DFT results

Calculations on monoclinic Bi3La6As2Te (C2/m) with r2SCAN+rVV10 yield a B0 of 60 GPa.

With r²SCAN, we obtain for MgZnTe2 (Pmc21) (-2.4% biaxial strain in the (100) plane) a lowest zone-center optical phonon frequency (negative if imaginary) of 38.41 1/cm, a ⟨ε∞⟩ of 6.197 and a zero-frequency electronic refractive index (directional average) of 2.489.

With r²SCAN, we obtain for rhombohedral Mn6TeO12 (R-3) a shear modulus G of 83 GPa and a Young's modulus E of 216 GPa.

With SevenNet-l3i5+D3(BJ) (machine-learned potential), we obtain for an isolated sheet of rhombohedral SnMgSi2O6 (R3) (3L) an energy of cleavage of 0.32 J/m2.

Calculations on orthorhombic Rh8Ba3B6 (Fmmm) with r²SCAN yield a density of states at the Fermi level of 0.27 per eV per atom.

Calculations on Ag2Cr2RhS6 (C2/m) with r²SCAN yield an avg. Bader vol. (Ag) of 26.6 Å³, an avg. Bader vol. (Cr) of 9.3 Å³, an avg. Bader vol. (Rh) of 13.4 Å³ and an avg. Bader vol. (S) of 22.7 Å³.

Calculations on orthorhombic Sr2OIBr (Ima2) ((100) plane strained biaxially by +1.5%, remaining dimensions unchanged) with r²SCAN yield a mean nearest-neighbour distance of 2.742 Å, a min. Br–1NN distance of 3.179 Å and a maximum first-shell bond length around bromine of 3.237 Å.

Calculations on Y3SbTe2 (P-3m1) with PBEsol yield a lowest zone-center optical phonon frequency (negative if imaginary) of 82.73 1/cm, a phonon-induced electrical resistivity parallel to the basal plane at room temperature of 31.57 μΩ cm, a phonon-limited electrical resistivity ρc at room temperature of 30.48 μΩ cm, an electron-phonon mass enhancement parameter λ of 0.489 and a mean free path le of conduction electrons at room temperature of 5.154 nm.

With HSE06, we obtain for hexagonal Ti2MnBa3O9 (P63mc) a theoretical energy band gap of 3.68 eV.

With rSCAN, we obtain for tetragonal AgTa3 (P4/mmm) (remark: doubtful: it includes the strain energy of another functional's geometry) a formation enthalpy of 0.22 eV atom⁻¹.

With r²SCAN, we obtain for TiZnGaAl (Pmmm) a Drude plasma energy of 5.2 eV, a r.m.s. band velocity at the Fermi level of 0.74 ×10⁶ m/s, a sum of the spin-up and spin-down DOS at the Fermi energy of 0.28 per eV per atom, a dimensionless electron–phonon coupling (EPC) strength λ of 0.16, a transport electron-phonon coupling constant of 0.19 and a phonon energy at which the cumulative transport electron-phonon coupling reaches half its total of 28 meV.

With r2SCAN with HSE06 band edges, we obtain for the point defect Mo_{V} in monoclinic V3IrO9 (C2/c) (4e site (0, 0.47, 0.25)) (remark: further charges may be stable) a N_unpaired (q = +1) of 0.00 and a N_unpaired (q = 0) of 1.

Calculations on Pnma ZrGe(110) on Pna21 CdP2(100) with r2SCAN+rVV10 with HSE06 band edges (remark: this method failed a lab check: a barrier's change between two metals on one substrate) yield an n-type Schottky barrier height of 1.15 eV and a p-type Schottky barrier height of 0.971 eV.

Calculations on Sc6ZrS8 (Fm-3m) with r²SCAN (remark: metallic, and in good metals electrons carry most of the heat) yield a ratio of bulk modulus to shear modulus of 1.62, a longitudinal wave velocity of 6.88 km s⁻¹, a transverse sound velocity of 4.01 km s⁻¹, a Debye sound velocity vD of 4.45 km s⁻¹, a ΘD of 500 K and an amorphous limit of the lattice thermal conductivity of 1.2 W/(m·K).

Calculations on orthorhombic IrOF2 (Pca21) with r2SCAN+rVV10 yield a magnetization of 0.22 T and a P(EF) of 58 %.

Calculations on trigonal Ga3Sr3Ge2SbO14 (P321) with r²SCAN yield a mean on-site interatomic force constant (IFC) for Sr of 105 N/m, a mean on-site interatomic force constant (IFC) for Ga of 361 N/m, a mean on-site interatomic force constant (IFC) for Ge of 609 N/m, a mean on-site interatomic force constant (IFC) for Sb of 609 N/m and a mean on-site interatomic force constant (IFC) for O of 249 N/m.

With r²SCAN, we obtain for SrRhPdSn2 (I-4m2) a main component Vzz of the EFG tensor at Pd of 2.59 ×10²¹ V/m², a Pd-site field-gradient asymmetry parameter of 0.00, a Pd quadrupolar coupling magnitude of 41.4 MHz, a highest Pd NQR frequency of 12.4 MHz, a main component Vzz of the EFG tensor at Sn of 9.74 ×10²¹ V/m² and a Sn-site field-gradient asymmetry parameter of 0.78.

With HSE06, we obtain for monoclinic Cu2AsF6 (C2/c) a theoretical energy band gap of 0.00 eV.

Calculations on trigonal MnTiTe4 (P-3m1) with PBEsol+DMFT yield a theoretical energy band gap of 0.00 eV.

Calculations on orthorhombic TiTl2O3 (Pnma) with r²SCAN yield a √⟨u²⟩ per Cartesian component for Tl at 298 K of 0.139 Å, a √⟨u²⟩ per Cartesian component for Ti at 298 K of 0.095 Å and a √⟨u²⟩ per Cartesian component for O at 298 K of 0.134 Å.

Calculations on the point defect C_{i} in monoclinic Mo5W11 (Pm) with r²SCAN yield a binding energy of a single interstitial C atom of -1.82 eV, a partial atomic volume of a single added C atom of 8.2 Å³ and a change in total magnetic moment of the cell on adding one C atom of 0.00 μ_B.

Calculations on brannerite-type V2MgO6 (C2/m) with r²SCAN yield a F_vib(50 K) of 77 meV atom⁻¹, a F_vib(100 K) of 76 meV atom⁻¹, a F_vib(200 K) of 69 meV atom⁻¹, a F_vib(298 K) of 54 meV atom⁻¹, a F_vib(600 K) of -24 meV atom⁻¹ and a F_vib(1000 K) of -181 meV atom⁻¹.

With r²SCAN, we obtain for orthorhombic SnCoY (Pnma) (spin-unpolarized) a D_calc of 7.35 g/cm^3, a crystal binding energy relative to isolated atoms of 4.46 eV atom⁻¹ and a Fermi-level density of states of 0.623 per eV per atom.

With r²SCAN, we obtain for tetragonal In7Pt2La (I4/mmm) a 5d orbital population per La atom (occupied states) of 2.6, a centre of gravity of the occupied La 5d states with respect to the Fermi energy of -2.32 eV, a 4f orbital population per La atom (occupied states) of 0.1, a centre of gravity of the occupied La 4f states with respect to the Fermi energy of -1.34 eV, a 5d orbital population per Pt atom (occupied states) of 9.0 and a centre of gravity of the occupied Pt 5d states with respect to the Fermi energy of -3.48 eV.